Q: What does CHGNet 0.3.0 (machine-learned potential) give for Cr (chromium metal) (space group No. 229)?
A: The unit cell volume is 23.34 Å³ and the number of atoms in the cell is 2.

Q: What does DFT (PBEsol) give for Sr4O3 (strontium oxide) (space group No. 215)?
A: The unit cell volume is 181.1 Å³ and the number of atoms in the cell is 7.

Task: estimate the r2SCAN meta-GGA result for the Fe-Co-Ni-Pd compound Fe6Co2NiPd3 (space group No. 12) (remark: doubtful: it relaxed to a cell whose proportions differ from the given one's by over 8%).
Answer: unit cell volume (Z = 2) 304.2 Å³ and volume per atom 12.68 Å³

Task: estimate the DFT (PBEsol) result for Sn3P4 (tin phosphide) (space group No. 215).
Answer: unit cell volume 169.4 Å³, number of formula units Z 1 and volume per atom 24.20 Å³